DFT results

formula	space group	method	remark	formation energy by the RPA [eV per atom]
RuCoSr₂O₆	C2/m, No. 12	the RPA on formation and cohesion (on r2SCAN's orbitals)	from ferromagnetic hcp Co	-1.99